Calculated properties

SnCl4·5H2O (#15) | r²SCAN+rVV10 shifted to the HSE06 gap | n(0) 1.64 | electronic contribution to the dielectric constant 2.70 | refractive index at 589 nm 1.67 | double refraction at long wavelengths 0.033 | birefringence at 589 nm 0.037 | Vd 43
Ca3BiP (#11) | r²SCAN+rVV10 shifted to the HSE06 gap | n(0) 2.98 | electronic contribution to the dielectric constant 8.87 | refractive index at 589 nm 3.70 | double refraction at long wavelengths 0.103 | birefringence at 589 nm 0.839 | direct absorption onset at α = 1 μm⁻¹ 1.24 eV